## triclinic Bi(BF₄)F₂ (space group P1̄, No. 2)
r2SCAN+rVV10 results
formation energy: -2.9 eV per atom